Calculated properties

Ti2V2S7Se (#6) by PBE+D3(BJ) (remark: another spin order may be lower) => magnetic moment 1.52 μB per formula unit
CrNi14Zn (#123) by r²SCAN => magnetic moment 5.57 μB per formula unit
VIr3 (Pm-3m) by GGA-PBEsol => net moment per formula unit 0.00 μB
Cu2InO4 (#88) by r²SCAN => magnetic moment per formula unit 0.00 μB